LDA gives NaCl-type strontium sulphide a hole effective mass (harmonic mean over directions) of 0.477 m0.
r2SCAN predicts that orthorhombic TiCuNaS$_3$ (Pnma, no. 62) has a mass density of 3.47 g/cm^3, a decomposition energy ΔE$_d$ (compound minus competing phases) of -22 meV/atom and an atomization energy per atom of 4.33 eV/atom.